Computed values

Compound  Symmetry  Theory  Result
KBS₃  Cc, no. 9  DFT-r2SCAN  cell volume 448.2 Å³; number of atoms in the cell 20
Na4WO5  I4  DFT-PBE  cell volume 265.0 Å³; number of atoms in the cell 20
GaB₄As₄Sb  Imm2, no. 44  PET-MAD-S 1.6 (machine-learned potential)  cell volume (20 atoms) 323.0 Å³
YRuBi intermetallic  F-43m, no. 216  SevenNet-0 (machine-learned potential)  cell volume 291.9 Å³; number of formula units Z 4; volume per atom 24.32 Å³
C10H10BrClN2OS  P-1  r2SCAN+rVV10  cell volume 579.8 Å³; number of atoms in the cell 52
sodium manganese chloride (Na₂Mn₃Cl₈)  R-3m, no. 166  DFT-r2SCAN  cell volume (hexagonal axes) 935.2 Å³; number of atoms in the cell 39
ZrFe₆Ge₄Si₂  P6/mmm, no. 191  PET-OMat-S (machine-learned potential)  cell volume (Z = 1) 171.1 Å³; volume per atom 13.16 Å³
AgAu₆Ga₂ intermetallic  Amm2, no. 38  DFT-r2SCAN  cell volume 314.5 Å³; number of formula units Z 2
indium gallium arsenide (In₂Ga₃As₅)  R3m, no. 160  PET-MAD-S 1.6 (machine-learned potential)  cell volume (hexagonal axes) 752.4 Å³; number of formula units Z 3; volume per atom 25.08 Å³
cadmium gallium bismuth oxide (Cd₂GaBiO₆)  R3, no. 146  WC  cell volume (hexagonal axes, Z = 3) 368.7 Å³
strontium titanium tin oxide (Sr₂TiSnO₆)  I4/m, no. 87  DFT-r2SCAN  cell volume (20 atoms) 252.9 Å³; volume per atom 12.64 Å³
YCo4  I4/mmm  DFT-r2SCAN  cell volume 148.0 Å³; number of atoms in the cell 10
Ba₂LuZrHO₅  Cm, no. 8  DFT-r2SCAN  cell volume (20 atoms) 308.4 Å³
ordered Sc₀.₂₅Al₀.₇₅N  Cm, no. 8  SCAN  cell volume 181.1 Å³; number of atoms in the cell 16
rhodium orthovanadate (RhVO₄)  I4₁md, no. 109  DFT-r2SCAN  cell volume (Z = 4) 242.9 Å³
MgTi₂Au intermetallic  Pm, no. 6  DFT-r2SCAN  cell volume 1394 Å³; number of formula units Z 20